Simulation summary

Q: What does r²SCAN give for Ti6NiIn2 (P-62m) (remark: metallic, and in good metals electrons carry most of the heat)?
A: The bulk/shear modulus ratio is 2.08, the longitudinal speed of sound is 5.51 km s⁻¹, the transverse sound velocity is 2.98 km s⁻¹, the Debye-averaged speed of sound is 3.32 km s⁻¹, the Debye temp. is 379 K and the κL,min is 0.94 W/(m K).

Q: What does r2SCAN+rVV10 give for Ag2SbSiTe4 (Fmm2) (remark: metallic, and in good metals electrons carry most of the heat)?
A: The bulk/shear modulus ratio is 2.98, the longitudinal speed of sound is 3.13 km s⁻¹, the transverse sound velocity is 1.51 km s⁻¹, the Debye-averaged speed of sound is 1.69 km s⁻¹, the Debye temp. is 160 K and the κL,min is 0.34 W/(m K).